crystal  space group  theory  volume of the unit cell [Å³]  number of formula units Z
HgZn7S8  Pm, monoclinic  SevenNet-l3i5 (machine-learned potential)  336.7  1